Calculated properties

Task: estimate the r²SCAN result for a substitutionally disordered alloy of InTa₀.₃₅Nb₀.₆₅O₄ in No. 13.
Answer: formation energy per atom -2.6 eV atom⁻¹

Task: estimate the SCAN+rVV10 result for RbNa₂P in No. 59.
Answer: cell volume per atom 29 Å³ per atom

Q: What does GGA-PBEsol give for Na₂ScSbS₄ in No. 10?
A: The lowest Γ-point phonon frequency excluding acoustic modes (imaginary reported as negative) is 79.98 1/cm, the average electronic part of the relative permittivity is 8.018 and the long-wavelength index of refraction (isotropic average) is 2.832.

Q: What does r2SCAN + spin-orbit coupling give for electrons in AuI in P42/ncm?
A: The Seebeck coefficient S at T = 300 K and doping concentration 1e+18 cm⁻³ is -560 μV/K, the Seebeck coefficient S at T = 300 K and doping concentration 1e+19 cm⁻³ is -364 μV/K, the Seebeck coefficient S at T = 300 K and doping concentration 1e+20 cm⁻³ is -187 μV/K and the Seebeck coefficient S at T = 300 K and doping concentration 1e+21 cm⁻³ is -66 μV/K.

Q: What does r²SCAN give for Na₃Pu₂SnS₆ in No. 12?
A: The formation energy per atom is -1.6 eV atom⁻¹.

Task: estimate the r²SCAN result for La₅ZnGe₃ in No. 193.
Answer: local magnetic moment on Zn 0.04 μ_B and local magnetic moment on Ge -0.05 μ_B

Q: What does LDA give for Mn3Al2B2 in Cmmm (spins alternating (100) planes)?
A: The net magnetization is 0.0 Bohr magnetons per atom.

Q: What does HSE give for Cs₂NaWCl₆ in No. 225?
A: The computed bandgap energy is 3.1 eV.

Task: estimate the r²SCAN result for PrCr₂Al₂₀ in No. 227.
Answer: CIE L* 87, CIELAB a* (+ red, − green) 0.00, yellowness (b*) 4 and chroma in the CIE L*a*b* colour space 4

Task: estimate the HSE result for Li₂CuPdCl₆ in No. 1.
Answer: computed bandgap energy 2.0 eV

Task: estimate the r²SCAN result for CaAgSi in No. 187.
Answer: ε1 at 633 nm -0.80 and optical dielectric constant (imaginary part, 633 nm) 19

Task: estimate the r2SCAN+D3(BJ) result for AlPSiS in No. 156.
Answer: direction-averaged hole mass mh (harmonic mean) 0.553 mₑ

Q: What does r2SCAN+U, at the ground state's structure give for Ba₂LuH₃O₂ in No. 66?
A: The estimated EC − E_5d(Ce³⁺) is 0.72 eV.

Q: What does r2SCAN+rVV10 shifted to the HSE06 gap give for K₂Ag₂GeSe₄ in No. 70?
A: The computed E_onset − Eg is 0.27 eV, the absorption threshold for vertical transitions at α = 10 μm⁻¹ is 2.80 eV, the coefficient of direct absorption for 589 nm light is 0.00 per μm and the limiting efficiency of a 0.5-micrometre-thick solar cell based on the direct absorption spectrum is 13.7 %.

Task: estimate the r²SCAN result for Ca₅ZnIn₄ in No. 123.
Answer: imaginary part of the interband dielectric function at 3 eV 7.5 and imaginary part of the interband dielectric function at 5 eV 4.6

Task: estimate the r2SCAN+rVV10 result for LiAgTeCl₆ in No. 163.
Answer: lithium electric field gradient (Vzz) -0.009 ×10²¹ V/m², ηQ(Li) 0.00, Li quadrupolar coupling constant CQ (absolute value) 0.0088 MHz, highest ν_NQR(Li) 0.0044 MHz, silver electric field gradient (Vzz) -0.99 ×10²¹ V/m² and ηQ(Ag) 0.00

Q: What does r²SCAN give for InAm₂NbO₇ in No. 74?
A: The cell volume per atom is 14 Å³ per atom.

Task: estimate the r2SCAN+rVV10 shifted to the HSE06 gap result for CsRb₂As in No. 194.
Answer: refractive index in the long-wavelength limit 2.68, high-frequency dielectric constant 7.19, refractive index at 589 nm 2.56, long-wavelength birefringence 0.276, birefringence Δn at 589 nm 0.622 and absorption threshold for vertical transitions at α = 1 μm⁻¹ 0.54 eV

Task: estimate the HSE result for the (011) surface of C8H6Br2Cl2CuN4 in P21/c (ending in Cl over N, half a plane of C2H2, C, Cl and C, from the bulk band edges).
Answer: VBM depth below vacuum 6.7 eV

Q: What does GGA-PBEsol give for ordered PbS₀.₂₅Se₀.₅Te₀.₂₅ in No. 123 (+1% biaxial strain in the (001) plane)?
A: The strain energy Es is 2.301 meV per atom and the average in-plane stress (tensile positive) is 1.261 GPa.

Task: estimate the r²SCAN result for SrPd2Ge in P63/mmc.
Answer: width of the energy range where the principal components of Re ε differ in sign 0.76 eV and average interband ε₂ between 800 and 2500 nm 5.3

Task: estimate the r2SCAN+rVV10 result for SrGeOSe₂ in No. 19.
Answer: net magnetization 0.0 Bohr magnetons per atom

Q: What does r²SCAN give for NaAuSn in No. 62?
A: The Au 5d projected DOS at the Fermi level (states/eV per Au atom) is 0.060, the Sn 5s projected DOS at the Fermi level (states/eV per Sn atom) is 0.039 and the Sn 5p projected DOS at the Fermi level (states/eV per Sn atom) is 0.45.

Task: estimate the r²SCAN result for Ag2ScZr2S6 in P-31m.
Answer: Ag 4d projected DOS at the Fermi level (states/eV per Ag atom) 0.050, Sc 3d projected DOS at the Fermi level (states/eV per Sc atom) 0.62, Zr 4d projected DOS at the Fermi level (states/eV per Zr atom) 1.03 and S 3p projected DOS at the Fermi level (states/eV per S atom) 0.11